Rb₂ZrMo₃O₁₂ (space group No. 15) / r2SCAN / valence-band separation Ev1 − Ev2 0.00 eV
Th₂TiN₄ (space group No. 64) / r2SCAN / valence-band separation Ev1 − Ev2 0.01 eV